| Crystal | Symmetry | System | Functional | Remark | Result |
|---|---|---|---|---|---|
| NbSn2TeS3Se2 | Cm | - | r2SCAN+D3(BJ) | - | DOS within ~0.4 eV of E<sub>F</sub> 0.252 states/eV per atom; energy relative to the composition-weighted average of NbSn<sub>2</sub>S<sub>4</sub>Se<sub>2</sub> and NbSn<sub>2</sub>Te<sub>4</sub>Se<sub>2</sub> in their C2/m forms 0.125 meV/atom |
| trigonal TiCo<sub>2</sub>As<sub>2</sub> | P-3m1, trigonal | - | mBEEF | doubtful: the average over energy may be far from the value at the Fermi level itself, and can even change the other way | DOS within ~0.4 eV of E<sub>F</sub> 0.755 states/eV per atom |
| rhombohedral CrMoF<sub>6</sub> | R-3, rhombohedral | vanadium-on-Mo substitution, site fraction 1/4 | GGA-PBEsol | - | DOS within ~0.4 eV of E<sub>F</sub> 0.331 states/eV per atom; spin polarization around the Fermi energy 99.99 %; net spin magnetic moment per cell 23 Bohr magnetons; max. atomic spin moment m<sub>s</sub> 2.694 Bohr magnetons |
| tetragonal Rh<sub>3</sub>Mg<sub>2</sub>In | P4/mmm, tetragonal | - | HSE | - | DOS within ~0.4 eV of E<sub>F</sub> 0.323 states/eV per atom |
| tetragonal Sc<sub>4</sub>Hf<sub>2</sub>TlIn | P4/mmm, tetragonal | superlattice, 3/3 stacking | HISS | - | DOS within ~0.4 eV of E<sub>F</sub> 0.751 states/eV per atom |
| NbMoSn4 | I4/mcm | Pb substituting for Sn, 1 in 16 | SG4 | - | DOS within ~0.4 eV of E<sub>F</sub> 0.602 states/eV per atom |
| triclinic Zr<sub>7</sub>C<sub>2</sub>N<sub>5</sub> | P-1, triclinic | V<sub>N</sub><sup>0</sup> (site 1 of 3), 28-atom host supercell | r²SCAN | - | DOS within ~0.4 eV of E<sub>F</sub> 0.286 states/eV per atom |
| trigonal FeZn<sub>2</sub>Al<sub>6</sub> | P31m, trigonal | - | GGA-PBEsol | - | DOS within ~0.4 eV of E<sub>F</sub> 0.432 states/eV per atom |
| Ti7Mo6 | R-3m | +1.5% biaxial strain in the (0001) plane, other dimensions held | r²SCAN | - | DOS within ~0.4 eV of E<sub>F</sub> 1.093 states/eV per atom; energy relative to the unstrained structure 8.789 meV/atom; mean in-plane stress (negative in compression) 5.982 GPa |
| monoclinic Ba<sub>4</sub>Ge<sub>2</sub>O | P2<sub>1</sub>/m, monoclinic | Al<sub>Ge</sub> (site 1 of 2), site fraction 1/8 | GGA-PBEsol | - | DOS within ~0.4 eV of E<sub>F</sub> 0.470 states/eV per atom |
| rhombohedral Cd<sub>2</sub>HgO<sub>3</sub> | R-3m, rhombohedral | - | BEEF-vdW | - | DOS within ~0.4 eV of E<sub>F</sub> 0.304 states/eV per atom |
| tetragonal Ba<sub>3</sub>Cu<sub>2</sub>Fe<sub>2</sub>O<sub>5</sub>Se<sub>2</sub> | I4/mmm, tetragonal | - | HSE | not the ground state | DOS within ~0.4 eV of E<sub>F</sub> 0.067 states/eV per atom; spin polarization around the Fermi energy -77.23 %; max. atomic spin moment m<sub>s</sub> 4.058 Bohr magnetons |